DFT results

Compound & Symmetry & Functional & Result \\
\hline
Zn$_{3}$MgNa$_{2}$K$_{2}$P$_{4}$ & Fmm2 & PBEsol & conventional cell volume 1014 Å³; number of formula units Z 4; volume per atom 21.13 Å³ \\
GaZrSc$_{2}$ & Pmm2 & r2SCAN & cell volume (Z = 1) 85.00 Å³ \\